Calculated properties

formula; symmetry; case; theory; remark; result
trigonal ordered MgTe₀.₈S₀.₂; P3m1; -; r2SCAN+rVV10; -; "effective mass of electrons in the (001) plane 0.33 mₑ; c-axis electron effective mass 6.9 mₑ"
Hf3ZrS8; R-3m; holes; HSE06 with spin–orbit coupling; -; "maximum S²σ/τ at room temperature 16 ×10¹⁰ W/(m K² s); maximum S²σ/τ at 600 K 37 ×10¹⁰ W/(m K² s); maximum S²σ/τ at 900 K 61 ×10¹⁰ W/(m K² s)"
tetragonal Mg₂AgAlTe₄; I4̄2m; -; DFT (r2SCAN); -; orientationally averaged effective hole mass (harmonic average) 0.496 mₑ
ZrFe6Al6; Immm; -; DFT (r2SCAN); -; bulk elastic modulus 126 GPa
CdIn2GeO6; R3; -; DFT (r2SCAN); -; ΔHf -1.70 eV atom⁻¹
NbIrPd; Cmcm; -; DFT (r2SCAN); -; "magnitude of the Pd quadrupole coupling constant 60.8 MHz; highest Pd NQR frequency 18.2 MHz"
monoclinic PbCu₂O₂; C2/c; -; r2SCAN shifted to the HSE06 gap; -; "calculated optical absorption onset relative to Eg 0.81 eV; energy at which direct absorption first reaches 10 per micrometre 2.79 eV; α_dir(589 nm) 0.35 per μm; ideal solar conversion efficiency of a 0.5 micron thick PV cell without phonon-assisted absorption 11.9 %"
rhombohedral LuBiC₃N₆; R3; (0001) plane strained biaxially by +2%; DFT (r2SCAN); doubtful; orientationally averaged effective hole mass (harmonic average) 1.840 mₑ